{"formula": "rhombohedral In₂Ga₂AsSb₃", "sg": "#160", "xc": "PBEsol", "cell volume (hexagonal axes) [Å³]": 719.2, "number of formula units Z": 3}
{"formula": "tetragonal CO₂", "sg": "#136", "xc": "rVV10", "remark": "doubtful: two programs disagree under rVV10", "cell volume (Z = 2) [Å³]": 83.75, "volume per atom [Å³]": 13.96}
{"formula": "Hf3ZrTi2N6", "sg": "P-1", "xc": "PBEsol", "remark": "doubtful: it relaxed to a cell whose proportions differ from the given one's by over 8%", "cell volume [Å³]": 130.0, "number of atoms in the cell": 12}
{"formula": "triclinic Ca₇NbSi₂N₉", "sg": "#2", "xc": "r2SCAN", "cell volume [Å³]": 525.2, "number of atoms in the cell": 38, "volume per atom [Å³]": 13.82}
{"formula": "tetragonal BaSiN₂", "sg": "#122", "xc": "PBEsol", "cell volume (Z = 4) [Å³]": 227.7}
{"formula": "Cs5CoO2Te", "sg": "P4/mmm", "xc": "r2SCAN+rVV10", "cell volume (Z = 1) [Å³]": 331.7}
{"formula": "hexagonal SrCaSn", "sg": "#189", "xc": "r2SCAN", "cell volume [Å³]": 316.7, "number of formula units Z": 3}
{"formula": "cubic ZnFe₂S₄", "sg": "#227", "xc": "PET-OMat-S (machine-learned potential)", "cell volume (56 atoms) [Å³]": 902.8, "volume per atom [Å³]": 16.12}